Simulation summary

Q: What does r2SCAN meta-GGA give for HfFr2F6 in P-3m1, trigonal?
A: The length of lattice vector a is 6.509 Å, the crystal density is 6.595 g/cc and the average nearest-neighbor distance is 2.271 Å.

Task: estimate the HSE06 hybrid DFT result for Ca2GeSiN4 in I-4, tetragonal.
Answer: length of lattice vector a 5.314 Å, lattice parameter c 7.113 Å, crystal density 3.918 g/cc, average nearest-neighbor distance 1.933 Å and mean nearest-neighbour (NN) distance of calcium for a coordination number of 4 2.422 Å

Task: estimate the r2SCAN meta-GGA result for In5P3As2 in I-4m2, tetragonal.
Answer: length of lattice vector a 4.235 Å, lattice parameter c 29.90 Å, crystal density 5.060 g/cc and average nearest-neighbor distance 2.581 Å

Task: estimate the r2SCAN meta-GGA result for Ge5Si2C in Cmm2, orthorhombic.
Answer: length of lattice vector a 7.492 Å, unit-cell parameter b 7.566 Å, lattice parameter c 5.324 Å, crystal density 4.747 g/cc, average nearest-neighbor distance 2.177 Å and ⟨dNN⟩ for Si 2.006 Å